{"compound": "BaOsO4I", "space_group": "C2/m", "method": "r²SCAN+rVV10", "electron band mass [m0]": 8.10}
{"compound": "orthorhombic LiLa₄NiO₈", "space_group": "Cmmm", "method": "r²SCAN+U shifted to the HSE06 gap", "long-wavelength refractive index": 2.13, "high-frequency dielectric constant": 4.53, "n at 589 nm": 2.18, "long-wavelength birefringence": 0.019, "Δn at 589 nm": 0.014, "Abbe number Vd": 28}
{"compound": "hexagonal Hf₆PtAs₂", "space_group": "P-62m", "method": "r2SCAN meta-GGA", "colour parameter L*": 79, "a* coordinate in CIELAB color space": 2, "b*": 4, "metric chroma C*ab": 4}
{"compound": "hexagonal La₆RuGa₂", "space_group": "P-62m", "method": "r2SCAN meta-GGA", "modulus of rigidity (G) [GPa]": 13.5, "Young's modulus E [GPa]": 37.2, "Poisson's ratio": 0.37, "theoretical density [g/cm³]": 6.80, "hydrostatic bulk modulus [GPa]": 49.4, "AU": 0.18}